First-principles data

At the PBE0 level, otavite (CdCO3) (R-3c, #167) shows a theoretical least direct gap of 6.35 eV, a density of 4.94 g/cm³ and an energy above competing phases of -208 meV/atom. Measurements on CdCO3 (R-3c) find a density of 5 g/cm³ (otavite). At the HSE06 level, KNaSO4 (P-3m1, #164) shows a theoretical least direct gap of 7.28 eV. At the HSE06 level, Mn2SeS (Pmc21) shows a theoretical least direct gap of 3.63 eV. At the r2SCAN+U level, barium iron tungsten oxide (Ba2FeWO6) (I4/mmm, #139) shows a theoretical least direct gap of 1.44 eV.